First-principles data

Within HSE06 hybrid DFT, HgZn$_3$O$_4$ (space group Pmn2$_1$) is found to have a cell volume of 210.4 Å³, a number of formula units Z of 2 and a volume per atom of 13.15 Å³.